Simulation summary

compound, symmetry, theory, result
NiAlSn, F-43m, r²SCAN, unit-cell volume 204.7 Å³; number of atoms in the cell 12; volume per atom 17.06 Å³
B7AsO12, P21/c, r²SCAN, unit-cell volume 1015 Å³; number of formula units Z 4
VC, P63/mmc, r²SCAN+rVV10, unit-cell volume (16 atoms) 142.9 Å³
Au5Pm, F-43m, r²SCAN, unit-cell volume 475.7 Å³; number of atoms in the cell 24
Mg3B3C3Bi, R3, r²SCAN, unit-cell volume (hexagonal axes) 417.9 Å³; number of formula units Z 3; volume per atom 13.93 Å³
ThSi2-type BaGe2, -, r²SCAN-L, unit-cell volume 340.1 Å³; number of atoms in the cell 12; volume per atom 28.34 Å³
BeBCN3, Cmc21, r²SCAN, unit-cell volume (Z = 4) 190.8 Å³
In2TeSe, P63mc, r²SCAN+D3(BJ), unit-cell volume 262.6 Å³; number of formula units Z 2
InScF6, R-3, r²SCAN, unit-cell volume (hexagonal axes) 366.5 Å³; number of formula units Z 3; volume per atom 15.27 Å³
In3AlZn2Sc6, I4mm, PBEsol, unit-cell volume 478.2 Å³; number of atoms in the cell 24
B4Sb3P, P-43m, PBEsol, unit-cell volume (8 atoms) 129.0 Å³
Cu2Ca3SrO6, Cm, r²SCAN+U, unit-cell volume 310.8 Å³; number of atoms in the cell 24; volume per atom 12.95 Å³
Ag4CuCd, C2/m, r²SCAN+SOC, unit-cell volume 201.3 Å³; number of formula units Z 2
baddeleyite-type TiO2, P21/c, CHGNet 0.3.0 (machine-learned potential), unit-cell volume (12 atoms) 122.5 Å³
Bi2Se3O9, P21/c, HSE06, unit-cell volume (Z = 4) 913.4 Å³; volume per atom 16.31 Å³
Mo4TaTi, Cmmm, PBEsol, unit-cell volume 187.8 Å³; number of atoms in the cell 12